DFT results

Crystal & Space group & Method & Result \\
\hline
Mo$_2$S$_3$Te & Ima2 & DFT-PBE & unit-cell volume 485.7 Å³; number of formula units Z 4; volume per atom 20.24 Å³ \\
niobium monoselenide (NbSe) & P$\bar{6}$m2 & MS2 & unit-cell volume 34.97 Å³; number of formula units Z 1 \\
Mn$_2$RuPtP$_2$ & Pmn2$_1$ & MACE-MPA-0 (machine-learned potential) & unit-cell volume 165.9 Å³; number of formula units Z 2 \\
Li$_2$MgBi & F$\bar{4}$3m & DFT-r2SCAN & unit-cell volume (Z = 4) 357.3 Å³ \\
Al8P5As3 & Pm & DFT-r2SCAN & unit-cell volume (16 atoms) 342.2 Å³ \\
SrScFeMnO6 & R3 & PET-OMat-S (machine-learned potential) & unit-cell volume (hexagonal axes) 343.9 Å³; number of formula units Z 3 \\
Eu2MgH2O2 & I4/mmm & r2SCAN+rVV10 & unit-cell volume 192.2 Å³; number of formula units Z 2 \\
MgZnO$_2$ & P3m1 & DFT-PBEsol & unit-cell volume 47.43 Å³; number of formula units Z 1 \\
RbCoO$_6$Cl & P312 & MACE-MPA-0 (machine-learned potential) & unit-cell volume 125.6 Å³; number of atoms in the cell 9 \\
Hf$_3$BN$_5$ & Pbam & DFT-r2SCAN & unit-cell volume (72 atoms) 825.8 Å³; volume per atom 11.47 Å³ \\
K$_4$CaEuTe$_4$ & I222 & DFT-PBE & unit-cell volume (Z = 2) 905.4 Å³; volume per atom 45.27 Å³ \\
hafnium silicon selenide (HfSiSe) & P4/nmm & PET-MAD-S 1.6 (machine-learned potential) & unit-cell volume (6 atoms) 110.7 Å³; volume per atom 18.45 Å³ \\
Hf$_2$Ti$_4$NiSb & Pm & DFT-HSE06 & unit-cell volume (Z = 1) 140.9 Å³ \\
strontium selenate (SrSeO$_4$) & P2$_1$/c & DFT-PBEsol & unit-cell volume (Z = 4) 346.3 Å³ \\
SiGe & Pnnm & DFT-PBEsol & unit-cell volume (8 atoms) 169.7 Å³; volume per atom 21.21 Å³ \\
Pt$_5$AlGe & P4/mmm & r2SCAN+SOC & unit-cell volume 108.6 Å³; number of atoms in the cell 7 \\
AgLiTa2S6 & Cmmm & DFT-PBEsol & unit-cell volume (Z = 2) 387.8 Å³ \\
RbIF$_4$ & I4/mcm & r2SCAN+rVV10 & unit-cell volume (Z = 4) 488.9 Å³ \\
Bi$_4$Te$_5$S & Cm & r2SCAN+D4 & unit-cell volume 680.2 Å³; number of atoms in the cell 20 \\
Ti4Au2Al3 & I4/mmm & DFT-r2SCAN & unit-cell volume 296.1 Å³; number of atoms in the cell 18 \\
Cs3TaSe2Po2 & Fmm2 & PET-MAD-S 1.6 (machine-learned potential) & unit-cell volume (Z = 4) 1462 Å³; volume per atom 45.70 Å³ \\
NaPuTe$_2$ & R$\bar{3}$m & r2SCAN+rVV10 & unit-cell volume (hexagonal axes) 389.5 Å³; number of atoms in the cell 12 \\
Nb$_4$Si$_2$BC & P312 & DFT-PBEsol & unit-cell volume (24 atoms) 333.2 Å³; volume per atom 13.88 Å³ \\
BaSrHfZrO6 & Pmmm & SevenNet-0 (machine-learned potential) & unit-cell volume 148.0 Å³; number of atoms in the cell 10 \\
RuAl & R-3m & DFT (LDA) & unit-cell volume (hexagonal axes, 6 atoms) 77.55 Å³; volume per atom 12.92 Å³ \\
AgRhSe$_2$ & R3m & DFT-HSE06 & unit-cell volume (hexagonal axes, 12 atoms) 248.9 Å³ \\
ZnSn3Te4 & Pm-3m & DFT-PBEsol & unit-cell volume (Z = 1) 232.5 Å³ \\
Hf$_4$Mo$_3$ & R$\bar{3}$m & SevenNet-0 (machine-learned potential) & unit-cell volume (hexagonal axes) 397.5 Å³; number of formula units Z 3 \\
Na$_2$SnSi & C2/c & DFT-r2SCAN & unit-cell volume 865.3 Å³; number of atoms in the cell 32 \\
Sc6C2Sb3 & I4/mmm & DFT-r2SCAN & unit-cell volume (22 atoms) 460.9 Å³ \\
rock-salt BaO & Fm-3m & DFT-PBEsol & unit-cell volume (8 atoms) 165.4 Å³ \\
ScInTe$_3$ & R3m & r2SCAN+rVV10 & unit-cell volume (hexagonal axes, Z = 3) 518.0 Å³; volume per atom 34.53 Å³ \\